First-principles data

- Cl₂IK (space group No. 194): LDA computed minimum vertical band gap 1.668 eV